{"compound": "Pt3PdSb8", "space_group": "R-3", "method": "DFT-PBE", "unit cell volume (hexagonal axes, 36 atoms) [Å³]": 843.6, "volume per atom [Å³]": 23.43}
{"compound": "intermetallic NbNi₂", "space_group": "P6/mmm", "method": "LAK", "unit cell volume (3 atoms) [Å³]": 40.40}
{"compound": "VSbO₅", "space_group": "P2₁/c", "method": "DFT (r2SCAN)", "unit cell volume (28 atoms) [Å³]": 304.4, "volume per atom [Å³]": 10.87}
{"compound": "La₃BiTe₂ (lanthanum bismuth telluride)", "space_group": "Cmmm", "method": "DFT (r2SCAN)", "unit cell volume [Å³]": 843.1, "number of atoms in the cell": 24}
{"compound": "Ga₃AlAs₄ (gallium aluminum arsenide)", "space_group": "Cm", "method": "MACE-MPA-0 (machine-learned potential)", "unit cell volume [Å³]": 378.7, "number of formula units Z": 2}
{"compound": "PtAg", "space_group": "R-3m", "method": "PET-MAD-S 1.6 (machine-learned potential)", "unit cell volume (hexagonal axes) [Å³]": 193.7, "number of formula units Z": 6}
{"compound": "intermetallic VCu₅Zn₄", "space_group": "P4/mmm", "method": "DFT (r2SCAN)", "unit cell volume [Å³]": 125.5, "number of formula units Z": 1}
{"compound": "InTe (indium telluride)", "space_group": "Fm-3m", "method": "MACE-MPA-0 (machine-learned potential)", "unit cell volume (Z = 4) [Å³]": 249.6}